Computed values

## Hf4BC2 (Cmcm)
DFT-r2SCAN results
lightness (L*): 74
CIE a*: -3
CIE 1976 b* coordinate: 8
chroma in the CIE L*a*b* colour space: 8

## tetragonal Hf12In3Bi (P4/mmm, No. 123)
DFT-r2SCAN results
lightness (L*): 79
CIE a*: 2
CIE 1976 b* coordinate: 4
chroma in the CIE L*a*b* colour space: 4

## cubic MgTiRuIr (F-43m, No. 216)
DFT-r2SCAN results
lightness (L*): 75
CIE a*: 5
CIE 1976 b* coordinate: -7
chroma in the CIE L*a*b* colour space: 9

## Rb4Ag3Cl10 (I4/mmm)
r2SCAN+rVV10 results
lightness (L*): 37
CIE a*: 17
CIE 1976 b* coordinate: 38
chroma in the CIE L*a*b* colour space: 42

## SrAcGa3 (Cmcm)
DFT-r2SCAN results
lightness (L*): 74
CIE a*: 2
CIE 1976 b* coordinate: 1
chroma in the CIE L*a*b* colour space: 2

## orthorhombic Ir5CuZn6 (Cmmm, No. 65)
DFT-r2SCAN results
lightness (L*): 78
CIE a*: 2
CIE 1976 b* coordinate: 1
chroma in the CIE L*a*b* colour space: 3

## Pt12Si5 (I4/m)
DFT-r2SCAN results
lightness (L*): 78
CIE a*: 0.00

## orthorhombic MgAu2Al2 (Pmmn, No. 59)
DFT-r2SCAN results
lightness (L*): 82
CIE a*: -1
CIE 1976 b* coordinate: 5
chroma in the CIE L*a*b* colour space: 5

## tetragonal Ba4SrAg5 (P4/mmm, No. 123)
DFT-r2SCAN results
lightness (L*): 66
CIE a*: -3
CIE 1976 b* coordinate: -16
chroma in the CIE L*a*b* colour space: 16

## tetragonal Sc3PdAl2 (P4/mmm, No. 123)
DFT-r2SCAN results
lightness (L*): 80
CIE a*: -2
CIE 1976 b* coordinate: 7
chroma in the CIE L*a*b* colour space: 7

## orthorhombic Ca3Rh2Ga9 (Immm, No. 71)
DFT-r2SCAN results
lightness (L*): 80
CIE a*: -1
CIE 1976 b* coordinate: 4
chroma in the CIE L*a*b* colour space: 4

## tetragonal Y2PdPt3Si4 (P-4m2, No. 115)
DFT-r2SCAN results
lightness (L*): 71
CIE a*: 1
CIE 1976 b* coordinate: 7
chroma in the CIE L*a*b* colour space: 7

## orthorhombic Y2Ni4Al3 (Cmce, No. 64)
DFT-r2SCAN results
lightness (L*): 80
CIE a*: 0.00
CIE 1976 b* coordinate: 6
chroma in the CIE L*a*b* colour space: 6

## monoclinic CuAu3ZnGa (P21/m, No. 11)
DFT-r2SCAN results
lightness (L*): 88
CIE a*: 0.00
CIE 1976 b* coordinate: 5
chroma in the CIE L*a*b* colour space: 5

## rhombohedral Mg2Ni3Sb (R-3m, No. 166)
DFT-r2SCAN results
lightness (L*): 77
CIE a*: 5
CIE 1976 b* coordinate: 3
chroma in the CIE L*a*b* colour space: 6

## Sr2RhGe (R3m)
r2SCAN+rVV10 results
lightness (L*): 73
CIE a*: 6
CIE 1976 b* coordinate: -7
chroma in the CIE L*a*b* colour space: 9

## tetragonal YRuGe (I4/mmm, No. 139)
DFT-r2SCAN results
lightness (L*): 78
CIE a*: -4
CIE 1976 b* coordinate: -4
chroma in the CIE L*a*b* colour space: 5

## monoclinic Ti6CN5 (C2/m, No. 12)
DFT-r2SCAN results
lightness (L*): 71
CIE a*: 28
CIE 1976 b* coordinate: 29
chroma in the CIE L*a*b* colour space: 40

## Mg2IrAu (Fm-3m)
DFT-r2SCAN results
lightness (L*): 84
CIE a*: 1
CIE 1976 b* coordinate: 6
chroma in the CIE L*a*b* colour space: 7

## monoclinic SrPtSn2 (P21/m, No. 11)
DFT-r2SCAN results
lightness (L*): 73
CIE a*: -2
CIE 1976 b* coordinate: -2
chroma in the CIE L*a*b* colour space: 3

## CaNi4GeP2 (P4/mmm)
DFT-r2SCAN results
lightness (L*): 74
CIE a*: -2
CIE 1976 b* coordinate: 8
chroma in the CIE L*a*b* colour space: 8

## orthorhombic CaZn2Ga3 (Immm, No. 71)
DFT-r2SCAN results
lightness (L*): 88
CIE a*: -1
CIE 1976 b* coordinate: 3
chroma in the CIE L*a*b* colour space: 3

## orthorhombic IrGaGe2 (Cmcm, No. 63)
DFT-r2SCAN results
lightness (L*): 76
CIE a*: 1
CIE 1976 b* coordinate: -2
chroma in the CIE L*a*b* colour space: 2

## rhombohedral Y4Zn2InAl (R-3m, No. 166)
DFT-r2SCAN results
lightness (L*): 79
CIE a*: 0.00
CIE 1976 b* coordinate: 0.00
chroma in the CIE L*a*b* colour space: 0.00

## tetragonal TaPt5Zn4 (P4/mmm, No. 123)
DFT-r2SCAN results
lightness (L*): 82
CIE a*: -1
CIE 1976 b* coordinate: 6
chroma in the CIE L*a*b* colour space: 6

## La2HfZrP4 (P2/m)
DFT-r2SCAN results
lightness (L*): 66
CIE a*: -6
CIE 1976 b* coordinate: -2
chroma in the CIE L*a*b* colour space: 6

## rhombohedral Sr3Ca2Al9 (R-3m, No. 166)
DFT-r2SCAN results
lightness (L*): 80
CIE a*: -1
CIE 1976 b* coordinate: -3
chroma in the CIE L*a*b* colour space: 3

## orthorhombic Mg7Rh2Sn2 (Immm, No. 71)
DFT-r2SCAN results
lightness (L*): 79
CIE a*: 1
CIE 1976 b* coordinate: -1
chroma in the CIE L*a*b* colour space: 2

## monoclinic Ca8Ag2Al (C2/m, No. 12)
DFT-r2SCAN results
lightness (L*): 86
CIE a*: -3
CIE 1976 b* coordinate: 6
chroma in the CIE L*a*b* colour space: 6

## tetragonal SrAu2GaSn (I-4m2, No. 119)
DFT-r2SCAN results
lightness (L*): 86
CIE a*: -2
CIE 1976 b* coordinate: 18
chroma in the CIE L*a*b* colour space: 18

## cubic CaPd3Rh4O12 (Im-3, No. 204)
DFT-r2SCAN results
lightness (L*): 65
CIE a*: 0.00
CIE 1976 b* coordinate: -9
chroma in the CIE L*a*b* colour space: 9

## tetragonal LaY2Cu2 (P4/mbm, No. 127)
DFT-r2SCAN results
lightness (L*): 83
CIE a*: 0.00
CIE 1976 b* coordinate: 12
chroma in the CIE L*a*b* colour space: 12